cobalt chromate (space group I-4, tetragonal) was studied in r²SCAN, where its volume of the unit cell (Z = 2) equals 236.9 Å³ and its volume per atom equals 19.74 Å³.
Within r²SCAN, Zn2V2O7 (space group P-1) is found to have a volume of the unit cell of 254.8 Å³ and a number of formula units Z of 2.
Ag2CaSnS4 (space group I-42m, tetragonal) was studied in r²SCAN, where its volume of the unit cell equals 410.1 Å³ and its number of atoms in the cell equals 16.
Within GGA-PBEsol, Rh3Co4Ag (space group Cm, monoclinic) is found to have a volume of the unit cell (16 atoms) of 200.2 Å³ and a volume per atom of 12.51 Å³.